DFT results

| Crystal | Symmetry | Theory | Remark | Result |
|---|---|---|---|---|
| Rh2CoAl4 | P4/mmm | rev-vdW-DF2 | - | volume of the conventional unit cell 99.55 Å³; number of atoms in the cell 7 |
| MgIrB | P6̄m2 | r2SCAN | - | unit-cell volume 42.60 Å³; number of atoms in the cell 3 |
| IrO2F2 | Cc | r2SCAN | - | unit cell volume (Z = 4) 249.2 Å³ |
| ScGaO3 | Cm | PBE | - | unit cell volume (20 atoms) 243.2 Å³ |
| BaMoS₄ | I4₁/a | r2SCAN | - | unit-cell volume 686.7 Å³; number of formula units Z 4; volume per atom 28.61 Å³ |
| NbSiO4 | I41/a | r2SCAN | - | cell volume (Z = 4) 226.6 Å³ |
| RuAl5 | Pmmm | SCAN | - | unit cell volume (6 atoms) 88.68 Å³ |
| CdHgZnTe₃ | Cm | PBE | - | unit cell volume 408.4 Å³; number of formula units Z 2; volume per atom 34.03 Å³ |
| MgZnO2 | Cm | r2SCAN | - | unit-cell volume 188.8 Å³; number of formula units Z 4; volume per atom 11.80 Å³ |
| CdSn₂O₅ | Cmcm | PBE | - | volume of the conventional unit cell (32 atoms) 468.5 Å³ |
| Mo₃Al₂ | P4/mbm | r2SCAN | - | volume of the unit cell (10 atoms) 152.1 Å³ |
| CaHfSi2O7 | C2 | r2SCAN | - | unit cell volume (Z = 2) 270.8 Å³ |
| NbMn₄Al | F4̄3m | LDA | doubtful | volume of the unit cell 286.4 Å³; number of atoms in the cell 24 |
| Fe₂BC | Amm2 | HSE06 | - | cell volume (Z = 2) 70.48 Å³ |
| CsFeO₂ | R3̄c | r2SCAN+U | - | unit cell volume (hexagonal axes) 892.3 Å³; number of atoms in the cell 48 |
| Ga8AsP7Se32 | I222 | optB86b-vdW | - | unit cell volume (96 atoms) 2657 Å³; volume per atom 27.68 Å³ |
| Sr₂AgFeO₆ | I4/m | r2SCAN+U | - | unit cell volume 244.6 Å³; number of formula units Z 2; volume per atom 12.23 Å³ |
| Cs₃Cu₄Se₄ | Pm | r2SCAN+rVV10 | - | unit cell volume (Z = 1) 313.8 Å³ |
| AuAl | P2₁/m | LDA | - | volume of the conventional unit cell (Z = 4) 132.5 Å³ |
| RbIF | I4/mmm | r2SCAN+rVV10 | - | unit-cell volume (12 atoms) 352.9 Å³ |
| TmMnC | P42/mmc | r2SCAN | - | unit-cell volume 94.44 Å³; number of formula units Z 2 |
| Mg₆WO₈ | Fm3̄m | r2SCAN | - | conventional cell volume (60 atoms) 608.7 Å³ |
| YSi2VO8 | I-4m2 | SevenNet-l3i5 (machine-learned potential) | - | unit cell volume 266.3 Å³; number of atoms in the cell 24 |
| Ta₃Nb₅Co₈ | Cm | MACE-MPA-0 (machine-learned potential) | - | unit cell volume 459.1 Å³; number of atoms in the cell 32 |
| B11 TiCu | - | PET-OMAD-S (machine-learned potential) | - | unit-cell volume 55.27 Å³; number of formula units Z 2; volume per atom 13.82 Å³ |
| Cs2AgAt5 | Fmmm | r2SCAN+rVV10 | - | conventional cell volume (32 atoms) 1564 Å³ |
| Ba₄TeSI₂ | P2/m | PBEsol | - | unit cell volume 306.6 Å³; number of formula units Z 1 |
| GeSiCSn | Cm | PET-MAD-S 1.6 (machine-learned potential) | - | unit-cell volume (Z = 4) 292.8 Å³ |
| AgInSn | F4̄3m | rSCAN | - | cell volume V 309.7 Å³; number of atoms in the cell 12; volume per atom 25.81 Å³ |
| Ca₅LaN₄ | C2/m | MACE-MPA-0 (machine-learned potential) | - | unit cell volume 404.7 Å³; number of formula units Z 2 |
| LiBF₄ | Pna2₁ | r2SCAN | - | cell volume 254.2 Å³; number of atoms in the cell 24; volume per atom 10.59 Å³ |
| Sc₂Mo₃O₁₂ | Pbcn | r2SCAN | - | cell volume V (68 atoms) 1236 Å³ |